DFT results

compound & space group & theory & remark & net magnetic moment [μB/formula unit] \\
\hline
diamminenickel(II) iodide & Cm, monoclinic & r²SCAN+rVV10 & - & 0.00 \\
Li2BaSiSe4 & I-42m, tetragonal & r²SCAN+rVV10 & - & 0.00 \\
Co6PtNi & P-6m2 & BLYP & - & 10.79 \\
ScInF6 & R-3, rhombohedral & r²SCAN0 & - & 0.00 \\
Li2SnS3 & C2/c & r²SCAN+rVV10 & - & 0.00 \\
CdF2·2H2O & I-4m2, tetragonal & r²SCAN+D4 & - & 0.00 \\
Sc2Nb3Si4 & P4_12_12, tetragonal & DFT (r2SCAN) & - & 0.00 \\
FeMoPSb & Pm, monoclinic & DFT (PBE) & another spin order may be lower & 1.03 \\
Au4Zn & I4/m, tetragonal & DFT (PBE) & - & 0.00 \\
Sc2Zr3N4 & P-3m1, trigonal & DFT (r2SCAN) & the magnetic order is undecided & 0.41 \\
CaCr2Ge2O8 & P-3c1, trigonal & DFT (r2SCAN) & - & 0.00 \\
Bi4O4Se3 & Amm2 & rev-vdW-DF2 & - & 0.00 \\